Calculations on YCuO3 (R-3c) with r2SCAN yield a conventional cell volume (hexagonal axes, 30 atoms) of 319.3 Å³.
With r2SCAN, we obtain for Rb2Li2MgZnSe4 (C222) a conventional cell volume of 506.6 Å³, a number of formula units Z of 2 and a volume per atom of 25.33 Å³.
With r2SCAN, we obtain for BaCaZn2Si2 (P-3m1) a conventional cell volume (6 atoms) of 142.6 Å³.
Calculations on AgGaP2Se5S (P1) with r²SCAN+D3(BJ) yield a conventional cell volume (10 atoms) of 230.5 Å³.
Calculations on TiGe2N4 (R-3m) with r2SCAN yield a conventional cell volume (hexagonal axes) of 240.9 Å³, a number of atoms in the cell of 21 and a volume per atom of 11.47 Å³.
With r2SCAN, we obtain for Au5Pt (P-62m) a conventional cell volume (6 atoms) of 102.9 Å³.
With vdW-DF3-opt2, we obtain for AcBiBr (Cmcm) a conventional cell volume (Z = 4) of 426.6 Å³ and a volume per atom of 35.55 Å³.
With PET-OMat-S (machine-learned potential), we obtain for In3GaV4O16 (C2) a conventional cell volume of 536.2 Å³ and a number of formula units Z of 2.
Calculations on SrLi2SiTe4 (I-42m) with HSE06 yield a conventional cell volume (16 atoms) of 480.1 Å³.
Calculations on CoPtPd2Si4 (Pm) with MACE-MPA-0 (machine-learned potential) yield a conventional cell volume (8 atoms) of 113.0 Å³.
Calculations on Ba2YCu3O7 (Pmmm) with r2SCAN yield a conventional cell volume (13 atoms) of 172.0 Å³.
With PBEsol, we obtain for GaAl4As5 (I-4) a conventional cell volume of 456.2 Å³ and a number of formula units Z of 2.
With PBEsol, we obtain for CaAgTe2 (P4/mmm) a conventional cell volume of 110.4 Å³ and a number of atoms in the cell of 4.
Calculations on Fe7Cr6 (R-3m) with SevenNet-0 (machine-learned potential) yield a conventional cell volume (hexagonal axes, 39 atoms) of 442.3 Å³.
Calculations on KRh2P2 (I4/mmm) with BEEF-vdW yield a conventional cell volume of 206.5 Å³ and a number of formula units Z of 2.
Calculations on CrRu5Al4 (P4/mmm) with r2SCAN yield a conventional cell volume (10 atoms) of 132.0 Å³ and a volume per atom of 13.20 Å³.
With r2SCAN, we obtain for ScIn2N3 (Imm2) a conventional cell volume (12 atoms) of 182.3 Å³.
Calculations on Hf5Zr2Co2Pd (P4/mbm) with r2SCAN yield a conventional cell volume of 384.8 Å³ and a number of atoms in the cell of 20.
With r2SCAN, we obtain for Ti2HfTaC2N2 (C2/m) a conventional cell volume of 341.2 Å³ and a number of formula units Z of 4.
Calculations on Hf2CuIn (I4/mmm) with r2SCAN yield a conventional cell volume (16 atoms) of 302.2 Å³.
Calculations on Fe2ZrSi2 (I4/mmm) with MACE-MPA-0 (machine-learned potential) yield a conventional cell volume of 139.5 Å³, a number of atoms in the cell of 10 and a volume per atom of 13.95 Å³.
Calculations on SnPb4S2Te3 (Cm) with r2SCAN yield a conventional cell volume (20 atoms) of 628.3 Å³.
Calculations on Sr3Lu4O9 (R32) with r2SCAN yield a conventional cell volume (hexagonal axes) of 741.4 Å³ and a number of formula units Z of 3.
Calculations on Cu4B4TeSe7 (P1) with r2SCAN yield a conventional cell volume of 280.6 Å³, a number of formula units Z of 1 and a volume per atom of 17.54 Å³.